β-silver cadmium iodide [I-42m, no. 121] was studied in r²SCAN+rVV10, where its mean on site force constant (Ag) equals 41 N/m, its mean on site force constant (Cd) equals 77 N/m and its mean on site force constant (I) equals 64 N/m. Ca2MnWN4 [Pmn21] was studied in r2SCAN, where its mean on site force constant (Ca) equals 142 N/m, its mean on site force constant (Mn) equals 131 N/m, its mean on site force constant (W) equals 759 N/m and its mean on site force constant (N) equals 244 N/m. Within r2SCAN, Rb4SnO4 (rubidium tin oxide) [P-1, no. 2] is found to have a mean on site force constant (Rb) of 42 N/m, a mean on site force constant (Sn) of 457 N/m and a mean on site force constant (O) of 137 N/m. the Ba-Ir-In compound BaIrIn4 [Pmma, no. 51] was studied in r2SCAN, where its mean on site force constant (Ba) equals 64 N/m, its mean on site force constant (Ir) equals 147 N/m and its mean on site force constant (In) equals 87 N/m. Within r²SCAN+rVV10, gamma-germanium selenide is found to have a mean on site force constant (Ge) of 100 N/m and a mean on site force constant (Se) of 100 N/m. Mg4B2S6O25 [P-3] was studied in r2SCAN, where its mean on site force constant (Mg) equals 158 N/m, its mean on site force constant (B) equals 490 N/m, its mean on site force constant (S) equals 1305 N/m and its mean on site force constant (O) equals 412 N/m. KReF8 (potassium rhenium fluoride) [P4/nmm, no. 129] was studied in r2SCAN, where its mean on site force constant (K) equals 21 N/m, its mean on site force constant (Re) equals 991 N/m and its mean on site force constant (F) equals 192 N/m. sodium hydrogen sulfate (NaHSO4) [P21/c, no. 14] was studied in r2SCAN, where its mean on site force constant (Na) equals 44 N/m, its mean on site force constant (H) equals 231 N/m, its mean on site force constant (S) equals 1284 N/m and its mean on site force constant (O) equals 408 N/m.